Simulation summary

Within HSE06, Cs2TlMo3F12 (C2/m) is found to have a max abs(m) in Mo atomic spheres of 1.70 μB.
ZrRh2In2 (P-3m1) was studied in r2SCAN, where its Vzz(Zr) equals 13.7 ×10²¹ V/m², its ηQ(Zr) equals 0.00, its abs(CQ) for Zr equals 58.2 MHz, its highest pure quadrupole resonance frequency of zirconium equals 17.5 MHz, its Vzz(Rh) equals -0.30 ×10²¹ V/m² and its ηQ(Rh) equals 0.00.
Nb14WGe (Cmmm) was studied in r2SCAN, where its ωp equals 4.91 eV, its Fermi velocity vF (rms) equals 4.03 ×10⁵ m/s, its ρ0 × λ equals 8.89 ×10⁻¹⁶ Ω m², its min. plasma freq. equals 4.02 eV, its largest principal plasma frequency equals 6.09 eV and its ρλ product along the best axis equals 5.69 ×10⁻¹⁶ Ω m².
Within r2SCAN, Tl2CaSnO6 (R3) is found to have an E_f of -1.6 eV/atom.